SrPtO3 in Cmcm by DFT-r2SCAN → volume of the conventional unit cell 249.2 Å³, number of atoms in the cell 20
LaPt4Zn2 in I4/mmm by r2SCAN+rVV10 → cell volume V 240.2 Å³, number of formula units Z 2, volume per atom 17.16 Å³